Q: What does r2SCAN meta-GGA give for electron self-trapping in rhombohedral boron carbide (R-3m, rhombohedral) (remark: no self-trapped carrier was found)?
A: The self-trapping energy is 0.00 eV.

Task: estimate the r2SCAN meta-GGA result for PaRuP (P-6m2, hexagonal).
Answer: imaginary part of the interband dielectric function at 0.5 eV 67, imaginary part of the interband dielectric function at 0.75 eV 42, imaginary part of the interband dielectric function at 1 eV 24, imaginary part of the interband dielectric function at 1.25 eV 27, imaginary part of the interband dielectric function at 1.5 eV 20 and imaginary part of the interband dielectric function at 2 eV 30

Q: What does HISS give for a sheet of HfZrTi2S8 (C2/m) (1 layer)?
A: The computed bandgap is 1.63 eV.

Task: estimate the SOGGA result for BaPb4S5 (Immm).
Answer: electron effective mass m* 0.30 m0